DFT results

La4N3 (Pm-3m) by GGA-PBEsol => formation energy -1.18 eV/atom
V0.5Ti0.5N (Fm-3m), random alloy by r²SCAN => formation energy -1.60 eV/atom